| compound | space group | system | functional | remark | result |
|---|---|---|---|---|---|
| CaScZnGa | F-43m | - | GGA-PBEsol | - | θD from elastic constants 351.4 K |
| BaSrZnCd3Al2Si2 | P1 | - | PET-OMAD-S (machine-learned potential) | - | compression modulus 56 GPa |
| InGaSnO5 | P2/m, no. 10 | electron transport | HSE06 + SOC | - | thermopower S with 1e+18 carriers/cm³ at 600 K -413 uV/K; thermopower S with 1e+19 carriers/cm³ at 600 K -221 uV/K; thermopower S with 1e+20 carriers/cm³ at 600 K -75 uV/K |
| Ba2SrCaSb2O | Immm, no. 71 | - | r2SCAN+rVV10 | without LO-TO splitting | top zone-centre optical mode 307 cm-1 |
| InAl2PAs2 | Imm2 | at 1 GPa | r²SCAN | - | frequency of the lowest Γ-point optical mode (negative values denote imaginary frequencies) 79.88 cm-1; isotropic average of the lattice thermal conductivity tensor at 300 K 28.33 W/m-K; isotropic average of the lattice thermal conductivity tensor at 300 K in the absence of isotopic disorder 28.38 W/m-K |
| BeCrSnF6 | P1, no. 1 | - | r2SCAN+U+rVV10 | - | absolute difference between majority- and minority-spin VBM energies 1.95 eV; energy separation between the spin-up and spin-down conduction band minima 0.39 eV |
| CaMg4Pd2 | P4_2/mnm, no. 136 | - | GGA-PBEsol | - | electronic DOS in a window of about ±0.4 eV centered on the Fermi energy 0.429 states/eV per atom; modulus of rigidity (Hill average) 18.23 GPa; VRH-averaged elastic modulus E 49.30 GPa; elastic modulus C11 70.40 GPa; elastic modulus C12 42.01 GPa; elastic modulus C13 49.99 GPa |
| BeCd3S4 | P-43m | - | r²SCAN | - | a-axis lattice constant 5.620 angstrom; density ρ 4.438 g/cc; average nearest-neighbour interatomic distance 2.300 angstrom |